Compound  Space group  Theory  Volume of the conventional unit cell [Å³]  Number of formula units Z
orthorhombic ClSeY  Pmmn  HSE06+D3  175.2  2